{"compound": "CsHg2Br4", "space_group": "P-1", "method": "r2SCAN+rVV10", "average volume per atom [Å^3/atom]": 35}
{"compound": "Ca1 Cu1 O8 P2 Sr1(01-1) slab", "space_group": "P-1", "system": "terminated by O over O and CuO2, from the bulk band edges", "method": "DFT (r2SCAN)", "E_vac − E_CBM [eV]": 4.5}
{"compound": "Be1 In1 O4 P1", "space_group": "Pna21", "method": "r2SCAN shifted to the HSE06 gap", "lowest photon energy with direct absorption coefficient α_dir ≥ 1 μm⁻¹ [eV]": 3.69, "theoretical offset of the absorption onset above the band gap [eV]": 0.49, "lowest photon energy with direct absorption coefficient α_dir ≥ 10 μm⁻¹ [eV]": 3.78, "direct optical absorption coefficient α at λ = 589 nm [per μm]": 0.00, "maximum theoretical PV efficiency for a 0.5-micrometer-thick absorber (direct absorption only) [%]": 0.5}
{"compound": "As1 Cu1 Se1 Si1", "space_group": "R3m", "method": "hybrid DFT (HSE06)", "formation energy from the elements [eV/atom]": -0.3}
{"compound": "MgPt", "space_group": "P4/mmm", "method": "DFT-LDA", "lowest optical phonon frequency at Γ (imaginary shown as negative) [1/cm]": 244.3}
{"compound": "calcium metastannate", "space_group": "R-3c", "method": "DFT (r2SCAN)", "convex hull distance ΔE_hull [meV per atom]": 35, "atomization energy per atom [eV/atom]": 5.24, "theoretical density [g/cc]": 5.48, "DFT+SOC formation energy [eV/atom]": -2.460, "measured": "CaSnO3 (perovskite type, Pnma): density 5.572 g/cm³ (X-ray cell volume)"}
{"compound": "C12H22BN", "space_group": "P21", "method": "r2SCAN+rVV10", "hole band mass in a direction inclined at 12° to [001] [m0]": 2.0, "hole mass 12° off the bc-plane normal [m0]": 8.3}
{"compound": "Cd3 S1 Se2", "space_group": "Cc", "system": "holes", "method": "HSE06+SOC", "maximum S²σ/τ at 300 K [×10¹⁰ W/(m K² s)]": 7.3, "maximum S²σ/τ at 600 K [×10¹⁰ W/(m K² s)]": 24, "maximum S²σ/τ at 900 K [×10¹⁰ W/(m K² s)]": 43}
{"compound": "La1 Pa1 S6 Sr2", "space_group": "R3", "method": "r2SCAN+rVV10", "average Bader volume of Sr [Å³]": 20.2, "average Bader volume of La [Å³]": 21.4, "average Bader volume of Pa [Å³]": 18.8, "average Bader volume of S [Å³]": 34.1}
{"compound": "Au3 Ca2 Ge2 In4", "space_group": "Cmmm", "method": "DFT (r2SCAN)", "reflectance at a wavelength of 450 nm [%]": 58, "reflectance at a wavelength of 550 nm [%]": 56, "reflectance at a wavelength of 633 nm [%]": 55, "reflectance at a wavelength of 650 nm [%]": 56}
{"compound": "O8 Rh1 Sr4 Ta1(021) slab", "space_group": "Cmmm", "system": "terminated by half a layer of Rh over O, from the bulk band edges", "method": "DFT (r2SCAN)", "E_vac − E_CBM [eV]": 1.9}
{"compound": "Bi6 Ge1 Se10", "space_group": "R-3m", "method": "r2SCAN+rVV10", "incompressibility [GPa]": 36}